Computed values

At the r²SCAN level, rhombohedral Sr3RhO6 (R-3) shows a ΔE_hull of 45 meV atom⁻¹, a cohesive energy per atom of 4.92 eV/atom and a mass density of 4.85 g/cc.
At the r2SCAN+rVV10 level, monoclinic CdIrBr6 (C2/m) shows a ΔE_hull of 100 meV atom⁻¹, a cohesive energy per atom of 2.71 eV/atom, a mass density of 5.02 g/cc and a formation energy with SOC of -0.497 eV/atom.
At the r2SCAN+U level, monoclinic Bi2ZnCrO6 (Cm) shows a ΔE_hull of 88 meV atom⁻¹, a mass density of 8.16 g/cc and a formation energy with SOC of -1.522 eV/atom.
At the r2SCAN+rVV10 level, monoclinic C11H6N2O (P21/c) shows a ΔE_hull of 441 meV atom⁻¹, a cohesive energy per atom of 5.40 eV/atom and a mass density of 1.39 g/cc.
According to r2SCAN+U, orthorhombic K2UI5 (Pnma) has a ΔE_hull of 0.0 meV atom⁻¹ and a mass density of 4.78 g/cc.
At the r2SCAN+rVV10 level, trigonal RbTlHfBr6 (P-31c) shows a ΔE_hull of 76 meV atom⁻¹, a cohesive energy per atom of 3.62 eV/atom, a mass density of 4.64 g/cc and a formation energy with SOC of -1.514 eV/atom.
At the r2SCAN+rVV10 level, rhombohedral zinc telluride (ZnTe) (R-3m) shows a ΔE_hull of 105 meV atom⁻¹, a cohesive energy per atom of 2.52 eV/atom, a mass density of 5.74 g/cc and a formation energy with SOC of -0.420 eV/atom. When ZnTe (F-43m) is measured, the density is 5.7 g/cm³ (300 K) and the formation enthalpy is -28.1 kcal/mol, or -0.609 eV/atom (298 K). When ZnTe (ZnS type, F-43m) is measured, the cohesive energy is 109 kcal/mol, or 2.36 eV per atom (atomization enthalpy at 298 K, thermochemical cycle).
At the r2SCAN+rVV10 level, tetragonal AgIn2AsS2 (I-4m2) shows a ΔE_hull of 54 meV atom⁻¹, a cohesive energy per atom of 3.41 eV/atom and a mass density of 5.17 g/cc.
At the r²SCAN level, cubic Mg4B6O13 (I-43m) shows a ΔE_hull of 19 meV atom⁻¹, a cohesive energy per atom of 6.29 eV/atom and a mass density of 2.94 g/cc.
At the r2SCAN+rVV10 level, monoclinic KGdSiSe4 (P21) shows a ΔE_hull of 0.0 meV atom⁻¹, a cohesive energy per atom of 4.40 eV/atom and a mass density of 4.64 g/cc.
According to r²SCAN, orthorhombic KAlH2 (Cmcm) has a ΔE_hull of 10 meV atom⁻¹, a cohesive energy per atom of 2.53 eV/atom and a mass density of 1.46 g/cc.
At the r2SCAN+rVV10 level, orthorhombic Rb2CuTaS4 (Fddd) shows a ΔE_hull of 0.0 meV atom⁻¹, a cohesive energy per atom of 4.58 eV/atom, a mass density of 4.11 g/cc and a formation energy with SOC of -1.269 eV/atom.
According to r2SCAN+U+rVV10, monoclinic CaCo4(TeO3)4Cl2 (C2/c) has a ΔE_hull of 2 meV atom⁻¹, a mass density of 4.88 g/cc and a formation energy with SOC of -1.432 eV/atom.
According to r2SCAN+rVV10, triclinic MoO3Cl (P1) has a ΔE_hull of 86 meV atom⁻¹, a cohesive energy per atom of 4.80 eV/atom and a mass density of 3.39 g/cc.
At the r2SCAN+rVV10 level, monoclinic Rb3La2HoTe6 (C2/m) (remark: 4f levels left out) shows a ΔE_hull of 6 meV atom⁻¹ and a mass density of 5.19 g/cc.
According to r2SCAN+rVV10, PbLu2Te4 (P2/m) has a ΔE_hull of 37 meV atom⁻¹, a cohesive energy per atom of 4.40 eV/atom, a mass density of 7.43 g/cc and a formation energy with SOC of -1.172 eV/atom.
At the r²SCAN level, orthorhombic caesium lithium sulphate (CsLiSO4) (Pnma) shows a ΔE_hull of 0.0 meV atom⁻¹, a cohesive energy per atom of 4.43 eV/atom and a mass density of 3.47 g/cc.
According to r²SCAN, orthorhombic Cs2BO2(OH) (Pnma) has a ΔE_hull of 0.0 meV atom⁻¹, a cohesive energy per atom of 4.63 eV/atom and a mass density of 4.13 g/cc.
At the r2SCAN+rVV10 level, triclinic (NH4)2PO2NH2S (P-1) shows a ΔE_hull of 0.0 meV atom⁻¹, a cohesive energy per atom of 3.70 eV/atom and a mass density of 1.54 g/cc.
At the r2SCAN+U level, rhombohedral FeInO3 (R-3) shows a ΔE_hull of 54 meV atom⁻¹ and a mass density of 6.33 g/cc.
At the r²SCAN level, tetragonal BaTiN2 (P4/nmm) shows a ΔE_hull of 0.0 meV atom⁻¹, a cohesive energy per atom of 5.60 eV/atom and a mass density of 5.55 g/cc.
At the r2SCAN+U level, tetragonal ferric niobate (FeNbO4) (I-4m2) shows a ΔE_hull of 43 meV atom⁻¹ and a mass density of 4.76 g/cc.
According to r²SCAN, rhombohedral Na4CeTb3S8 (R-3m) has a ΔE_hull of 4 meV atom⁻¹, a mass density of 4.29 g/cc and a total magnetic moment without the Tb 4f contribution of 1 μB per formula unit.
At the r²SCAN level, orthorhombic Cs2Pd3(P2O7)2 (Cmc21) shows a ΔE_hull of 0.0 meV atom⁻¹, a cohesive energy per atom of 4.85 eV/atom and a mass density of 3.94 g/cc.
At the r²SCAN level, anatase-type tin(IV) oxide (I41/amd) shows a ΔE_hull of 86 meV atom⁻¹, a cohesive energy per atom of 4.76 eV/atom, a mass density of 6.13 g/cc and a formation energy with SOC of -1.775 eV/atom. As measured, SnO2 (rutile, P42/mnm) has a density of 6.85 g/cm³. As measured, SnO2 (tetragonal, P42/mnm) has a cohesive energy of 4.7372 eV per atom (0 K) and a formation enthalpy of -2.006 eV/atom (298 K).
At the r2SCAN+U level, monoclinic Sr3Ti5O12 (C2/c) shows a ΔE_hull of 31 meV atom⁻¹ and a mass density of 4.29 g/cc.
At the r2SCAN+rVV10 level, TaTe2 (R3m) shows a ΔE_hull of 21 meV atom⁻¹, a cohesive energy per atom of 4.86 eV/atom, a mass density of 8.75 g/cc and a formation energy with SOC of -0.400 eV/atom. When TaTe2 (C2/m) is measured, the density is 9.4 g/cm³.
At the r2SCAN+U level, orthorhombic BaCu(SeO3)2 (Pmn21) shows a ΔE_hull of 6 meV atom⁻¹ and a mass density of 4.77 g/cc.
According to r2SCAN+U, monoclinic CaMn2F10 (C2) has a ΔE_hull of 52 meV atom⁻¹ and a mass density of 3.01 g/cc.
According to r²SCAN, monoclinic Li3Rh2PuS6 (C2/m) has a ΔE_hull of 32 meV atom⁻¹, a cohesive energy per atom of 4.30 eV/atom, a mass density of 5.37 g/cc and a formation energy with SOC of -1.249 eV/atom.
At the r2SCAN+rVV10 level, monoclinic Tl2CeNp2Se6 (C2/m) shows a ΔE_hull of 43 meV atom⁻¹, a cohesive energy per atom of 4.67 eV/atom, a mass density of 7.01 g/cc and a formation energy with SOC of -1.429 eV/atom.
According to r2SCAN+rVV10, Cs6CdS4 (P63mc) has a ΔE_hull of 0.0 meV atom⁻¹, a cohesive energy per atom of 2.94 eV/atom and a mass density of 4.18 g/cc.